Crystal; Space group; Method; Remark; Result
sulvanite-type copper tantalum telluride; -; r²SCAN+rVV10; -; net moment 0.00 μB/formula unit
tetragonal titanium(IV) fluoride (TiF₄); P4̄2₁m; r²SCAN+U+rVV10; -; net magnetic moment 0.00 μB/formula unit
tetragonal BaNb₅O₈; P4/m; r2SCAN meta-GGA; -; magnetic moment 0.00 μB/formula unit
trigonal AcThPO₂; P3m1; r2SCAN meta-GGA; -; M_tot 0.00 μB per formula unit
orthorhombic Au₃RuF₇; Imm2; DFT-LDA; another spin order may be lower; total magnetic moment 2.42 μB/formula unit
CoP; Pnma; revPBE; -; net magnetic moment 0.00 μB/formula unit
trigonal Zr₂CH₂; P3̄m1; r2SCAN meta-GGA; -; total spin moment 0.00 μB/formula unit
tetragonal Mo₁₇FeSi₃₆; P4/mmm; r2SCAN meta-GGA; -; magnetic moment 0.00 μB per formula unit
tetragonal Fe₃Co₂Ni; P4/mmm; r2SCAN meta-GGA; -; net magnetic moment 13.41 μB/formula unit
monoclinic Mg₂HgSe₃; Cc; r²SCAN+rVV10; -; magnetic moment per formula unit 0.00 μB
trigonal LiMgZr; P3̄m1; r2SCAN meta-GGA; -; total magnetic moment 0.00 μB/formula unit
VRhCoNi; Pmmm; MS-PBEl; doubtful; net magnetic moment 0.83 μB per formula unit